Simulation summary

DFT (r2SCAN) run on tetragonal MnPdAuZn (I4̄m2) finished: mean Bader charge (Mn) = 0.90 e, mean Bader charge (Pd) = -0.49 e, mean Bader charge (Au) = -0.81 e, mean Bader charge (Zn) = 0.40 e
DFT (r2SCAN) run on InGa3Al (C2/m) finished: mean Bader charge (In) = 0.19 e, mean Bader charge (Ga) = -0.34 e, mean Bader charge (Al) = 0.83 e
DFT (r2SCAN) run on trigonal K₆Hg₃F₁₄ (P3) finished: mean Bader charge (K) = 0.90 e, mean Bader charge (Hg) = 1.40 e, mean Bader charge (F) = -0.69 e
DFT (r2SCAN) run on Y3Ru (Cmcm) finished: mean Bader charge (Y) = 0.99 e, mean Bader charge (Ru) = -2.98 e
r²SCAN+U run on rhombohedral LiPm₂FeO₆ (R3̄) finished: mean Bader charge (Li) = 0.90 e, mean Bader charge (Pm) = 2.22 e, mean Bader charge (Fe) = 1.99 e, mean Bader charge (O) = -1.22 e
r²SCAN+rVV10 run on tetragonal Ca₄PtBiO (I4mm) finished: mean Bader charge (Ca) = 1.40 e, mean Bader charge (Pt) = -2.05 e, mean Bader charge (Bi) = -2.00 e, mean Bader charge (O) = -1.53 e
DFT (r2SCAN) run on tetragonal La₂GaAl₇ (P4̄m2) finished: mean Bader charge (La) = 1.36 e, mean Bader charge (Ga) = -1.22 e, mean Bader charge (Al) = -0.21 e
DFT (r2SCAN) run on Hf2Ti4Sn3C3 (C2/c) finished: mean Bader charge (Hf) = 1.67 e, mean Bader charge (Ti) = 1.49 e, mean Bader charge (Sn) = -0.92 e, mean Bader charge (C) = -2.17 e
DFT (r2SCAN) run on tetragonal YPtZnGe₂ (I4̄m2) finished: mean Bader charge (Y) = 1.70 e, mean Bader charge (Pt) = -1.15 e, mean Bader charge (Zn) = 0.36 e, mean Bader charge (Ge) = -0.46 e
r²SCAN+rVV10 run on monoclinic C₁₆H₁₆Br₂O₄S₂ (C2/c) finished: mean Bader charge (C) = 0.18 e, mean Bader charge (H) = 0.05 e, mean Bader charge (O) = -1.09 e, mean Bader charge (S) = 0.32 e, mean Bader charge (Br) = 0.00 e
DFT (r2SCAN) run on rhombohedral Mg₄Pd₂Ag (R3̄m) finished: mean Bader charge (Mg) = 1.51 e, mean Bader charge (Pd) = -2.46 e, mean Bader charge (Ag) = -1.11 e
r²SCAN+rVV10 run on monoclinic KTl₃In₂I₆ (C2/m) finished: mean Bader charge (K) = 0.82 e, mean Bader charge (Tl) = 0.59 e, mean Bader charge (In) = 0.63 e, mean Bader charge (I) = -0.64 e